{"compound": "monoclinic Ba2CuSi2O7", "method": "HSE06", "calculated HOMO-LUMO energy gap ΔEHL [eV]": 3.657, "largest local magnetic moment (spin contribution) [Bohr magnetons]": 0.771}